rhombohedral NbSi₆C₇ [R3m] / MACE-MPA-0 (machine-learned potential) / unit cell volume (hexagonal axes, 42 atoms): 467.8 Å³ / volume per atom: 11.14 Å³
In2GaP2As [Imm2] / PBEsol / unit cell volume (12 atoms): 292.8 Å³
CoNiGeSi [P21/m] / PBEsol / unit cell volume (8 atoms): 98.61 Å³
CoPdNiSi6 [Imm2] / MACE-MPA-0 (machine-learned potential) / unit cell volume: 254.5 Å³ / number of atoms in the cell: 18
orthorhombic Sc₅GeAs₂ [Pnma] / r2SCAN+rVV10 / unit cell volume: 636.8 Å³ / number of formula units Z: 4
tetragonal In₂GaScN₄ [I4̄] / PET-MAD-S 1.6 (machine-learned potential) / unit cell volume: 227.4 Å³ / number of formula units Z: 2
Ba3SrPu2O9 [C2/m] / r2SCAN / unit cell volume: 515.7 Å³ / number of atoms in the cell: 30
tetragonal MnAuHg [P4mm] / r2SCAN / unit cell volume (6 atoms): 111.9 Å³ / volume per atom: 18.65 Å³
hexagonal BaPdP [P6̄m2] / PET-MAD-S 1.6 (machine-learned potential) / unit cell volume: 72.70 Å³ / number of formula units Z: 1
LuTi2Ir2 [Fmmm] / HSE06 / unit cell volume: 376.3 Å³ / number of atoms in the cell: 20 / volume per atom: 18.82 Å³
Pt2Si [I4/mmm] / SevenNet-l3i5 (machine-learned potential) (remark: doubtful: this method may have relaxed the cell to another structure than the given one) / unit cell volume (6 atoms): 94.65 Å³ / volume per atom: 15.78 Å³
orthorhombic TiPSe [Immm] / PET-OMat-S (machine-learned potential) / unit cell volume (Z = 4): 201.9 Å³
Al5PAs4 [R3m] / PBE / unit cell volume (hexagonal axes): 689.9 Å³ / number of atoms in the cell: 30
Nb3In [P4/mmm] / vdW-DF2 / unit cell volume: 81.29 Å³ / number of atoms in the cell: 4
monoclinic KSmP₂S₆ [P2₁] / r2SCAN / unit cell volume: 488.8 Å³ / number of formula units Z: 2 / volume per atom: 24.44 Å³
orthorhombic Co₅GaB₂ [Immm] / MACE-MPA-0 (machine-learned potential) / unit cell volume: 159.5 Å³ / number of atoms in the cell: 16 / volume per atom: 9.972 Å³
GaIn3BAs5 [Cm] / MACE-MPA-0 (machine-learned potential) / unit cell volume: 500.8 Å³ / number of formula units Z: 2
monoclinic Ba₂Sn(OH)₈ [P2₁/c] / r2SCAN / unit cell volume: 418.8 Å³ / number of atoms in the cell: 38
monoclinic Sc₂GeBr₂ [C2/m] / rev-vdW-DF2 / unit cell volume: 244.5 Å³ / number of formula units Z: 2
rhombohedral InGaAl₂O₆ [R3] / PBE / unit cell volume (hexagonal axes): 303.3 Å³ / number of formula units Z: 3
MnO [R3m] / rigid-ion Morse (force field) (remark: doubtful: it relaxed to a cell whose proportions differ from the given one's by over 8%) / unit cell volume (hexagonal axes): 83.90 Å³ / number of atoms in the cell: 6
orthorhombic ReMoSe₄ [Cmm2] / r2SCAN+rVV10 / unit cell volume: 250.5 Å³ / number of formula units Z: 2
Cs2ZnSn [I4/m] / r2SCAN / unit cell volume (Z = 8): 1527 Å³ / volume per atom: 47.73 Å³
trigonal InGa₄AlP₆ [P3m1] / SevenNet-l3i5 (machine-learned potential) / unit cell volume: 261.0 Å³ / number of atoms in the cell: 12
HfPdCuIn [F-43m] / PBEsol / unit cell volume: 264.5 Å³ / number of atoms in the cell: 16
orthorhombic BiInO₃ [Pnma] / HSE12 / unit cell volume (Z = 4): 271.2 Å³
ScGaAs2 [P3m1] / r2SCAN / unit cell volume: 103.0 Å³ / number of atoms in the cell: 4
tetragonal AgInS₂ / WC / unit cell volume (Z = 4): 387.1 Å³
trigonal NbMo₃N₄ [P3̄m1] / PBE / unit cell volume (16 atoms): 164.4 Å³ / volume per atom: 10.27 Å³
tetragonal ordered BeTe₀.₅Se₀.₅ [P4̄m2] / GFN1-xTB (tight binding) / unit cell volume: 77.23 Å³ / number of atoms in the cell: 4 / volume per atom: 19.31 Å³
tetragonal Y₃BC₃ [P4/mmm] / r2SCAN / unit cell volume (Z = 1): 106.8 Å³ / volume per atom: 15.26 Å³
CdI2-type CoI₂ / r2SCAN+D4 / unit cell volume (3 atoms): 93.57 Å³